* tetragonal magnesium cadmium zinc telluride Mg2CdZnTe4 (P-42m): QSGW with the vertex band gap by QSGW with the vertex 3.00 eV, least direct gap by QSGW with the vertex 3.00 eV
* SnS2 (Fd-3m): QSGW with the vertex band gap by QSGW with the vertex 2.40 eV, least direct gap by QSGW with the vertex 2.58 eV [lab value: SnS2 (CdI2 type, P-3m1): smallest direct gap 2.88 eV (single crystal, forbidden direct transitions, optical absorption); SnS2 (P-3m1): band gap 2.28 eV (single crystal, p-type, halogen-free vapor transport, 5% excess sulfur)]
* tetragonal NaAlH4: QSGW with the vertex band gap by QSGW with the vertex 7.66 eV, least direct gap by QSGW with the vertex 7.81 eV